{"formula": "Al5Ir4Ta", "sg": "P4/mmm", "xc": "r²SCAN", "volume-normalised absorption cross-section of a small spherical particle in water over 400–700 nm [μm²/μm³]": 16, "volume-normalised absorption cross-section of a small spherical particle in water over 700–1350 nm [μm²/μm³]": 4.8}